Computed values

With HSEsol, we obtain for Ru2TbB2 (I4/mmm) (-1% uniaxial strain along [110]) a computed band-gap energy of 0.00 eV.

Calculations on the (101) surface plane of GaIr2LaCa (Imm2) (terminated by a half layer of Ga over La and, on the other side, terminated by a half layer of Ga over Ca) with r2SCAN meta-GGA yield a surface energy γ̄ (mean of top and bottom surfaces) of 1.14 J/m² and a half the trace of the mean surface stress tensor (tensile positive) of 2.2 N/m.

Calculations on Ta4Cu2O11 (P2_1/m) with r²SCAN+U yield a mean atomic volume of 12.3 Å3/atom.

With r²SCAN+rVV10, we obtain for Ba2TeBr2 (P-3m1) a highest principal lattice thermal conductivity (LTC) at 300 K from an r2SCAN phonon BTE calculation of 1.85 W/m-K.